NaLiMgSiTe4 (Pc) by DFT-HSE06 => volume of the unit cell (16 atoms) 528.8 Å³
ε-CoSi by DFT-r2SCAN => volume of the conventional unit cell 84.24 Å³, number of formula units Z 4
AgCuVO4 (I-4) by r²SCAN+U => unit cell volume (Z = 2) 195.4 Å³
InScAs4N6 (P3m1) by DFT-PBEsol => unit-cell volume (12 atoms) 172.8 Å³
K2Sr2Mg5Ti2Sb6TeO30 (R3) by r²SCAN+rVV10 => volume of the unit cell (hexagonal axes) 1839 Å³, number of formula units Z 3, volume per atom 12.77 Å³
Mo4AuGeC2 (P-6m2) by DFT-PBEsol => cell volume (8 atoms) 106.8 Å³, volume per atom 13.35 Å³
Na3CeY3Se8 (R-3m) by r²SCAN+rVV10 => unit cell volume (hexagonal axes, 45 atoms) 1211 Å³, volume per atom 26.91 Å³
ScIrGe (P-62m) by DFT-r2SCAN => volume of the conventional unit cell 147.6 Å³, number of atoms in the cell 9, volume per atom 16.40 Å³